First-principles data

crystal	space group	functional	density ρ [g/cm3]	E_compound − E_competing phases [meV/atom]	atomisation energy per atom [eV per atom]
Mn₂Br₃Cl	#164	PBE	4.10	43	3.06